r2SCAN run on ZnHg4SSe4 (No. 160) finished: unit cell volume (hexagonal axes) = 822.6 Å³, number of formula units Z = 3
r2SCAN run on Mn2Au3Si (Fd-3m) finished: conventional cell volume (Z = 16) = 1507 Å³, volume per atom = 15.70 Å³
MACE-MPA-0 (machine-learned potential) run on Ga6P5N (No. 157) finished: unit-cell volume (12 atoms) = 228.9 Å³
rVV10 run on Mo3S2SeTe3 (Cm) finished: volume of the unit cell = 412.7 Å³, number of formula units Z = 2
r2SCAN+rVV10 run on Y5H7Se4 (No. 160) finished: conventional cell volume (hexagonal axes) = 703.2 Å³, number of formula units Z = 3
PBEsol run on Y4GeO8 (No. 12) finished: unit cell volume = 358.9 Å³, number of formula units Z = 2
PBEsol run on W8Ta2Ti (No. 12) finished: unit cell volume (Z = 2) = 350.3 Å³
r2SCAN+rVV10 run on Ga5Y4Ba (No. 63) finished: volume of the conventional unit cell = 1037 Å³, number of formula units Z = 4
HSE06 run on K2Li2ZrSe4 (C2/m) finished: volume of the unit cell = 441.0 Å³, number of atoms in the cell = 18, volume per atom = 24.50 Å³
PET-OMat-S (machine-learned potential) run on GST124 (No. 119) finished: conventional cell volume (Z = 2) = 454.3 Å³
r2SCAN run on Zn6TiMg5 (No. 65) finished: cell volume V = 404.2 Å³, number of atoms in the cell = 24, volume per atom = 16.84 Å³
r2SCAN+rVV10 run on Zn2Pb3S5 (No. 12) finished: cell volume = 483.9 Å³, number of atoms in the cell = 20, volume per atom = 24.19 Å³
MS-B86bl run on CdZn2MgO4 (No. 47) finished: unit cell volume (8 atoms) = 86.89 Å³, volume per atom = 10.86 Å³
HSEsol run on ZnCuNaS2 (No. 156) finished: volume of the unit cell (Z = 1) = 89.10 Å³
PET-OMat-S (machine-learned potential) run on Au4CaSr3P4 (No. 12) finished: cell volume = 552.8 Å³, number of atoms in the cell = 24
r2SCAN+rVV10 run on ThK2Br6 (No. 14) finished: unit cell volume = 639.9 Å³, number of atoms in the cell = 18
r2SCAN run on GaCoY (No. 62) finished: unit cell volume = 218.3 Å³, number of formula units Z = 4
PBE run on L12 CuAu3 finished: cell volume V = 67.11 Å³, number of formula units Z = 1
PBEsol run on BiAuBaSe3 (No. 11) finished: cell volume (Z = 2) = 334.5 Å³, volume per atom = 27.87 Å³
SCAN run on strontium hexafluorogermanate (No. 225) finished: cell volume (Z = 4) = 596.1 Å³
r2SCAN+rVV10 run on ZrRhCoTe6 (No. 11) finished: conventional cell volume (Z = 8) = 1830 Å³
SCAN0 run on Be3MgTe4 (P-43m) finished: unit cell volume (Z = 1) = 198.8 Å³
r2SCAN+U run on pyrochlore Mn2Lu2O7 finished: cell volume (88 atoms) = 944.2 Å³
LAK run on Co2CaGe2 (No. 139) finished: conventional cell volume = 164.9 Å³, number of formula units Z = 2
r2SCAN run on InCuPtHf (No. 129) finished: unit cell volume (8 atoms) = 142.1 Å³, volume per atom = 17.76 Å³
r2SCAN run on Nb2TaC2 (No. 166) finished: unit cell volume (hexagonal axes, Z = 3) = 193.3 Å³, volume per atom = 12.89 Å³
LDA run on PtCuAl4 (I422) finished: cell volume = 179.1 Å³, number of formula units Z = 2
PBE run on Sr2NbSnO6 (P4/mmm) finished: volume of the conventional unit cell = 142.3 Å³, number of formula units Z = 1
r2SCAN run on LaLi3 (No. 225) finished: cell volume V (16 atoms) = 424.6 Å³, volume per atom = 26.54 Å³
LDA run on ScClIBr (No. 5) finished: conventional cell volume (16 atoms) = 481.5 Å³
vdW-DF3-opt2 run on Be8Se7O (No. 156) finished: unit cell volume (Z = 1) = 249.9 Å³
PBEsol run on Rh3Pt (P63/mmc) finished: volume of the conventional unit cell = 111.5 Å³, number of formula units Z = 2, volume per atom = 13.94 Å³